Crystal, Space group, Method, Remark, Bulk over shear modulus, Longitudinal sound speed [km/s], Transverse sound speed [km/s], Mean sound speed [km/s], Debye temperature [K], Minimum lattice thermal conductivity [W/(m K)]
Sr2GdCu2RuO8 (Ru-1212), P4/mbm, r²SCAN, "metallic, and in good metals electrons carry most of the heat", 1.98, 6.07, 3.33, 3.72, 482, 1.3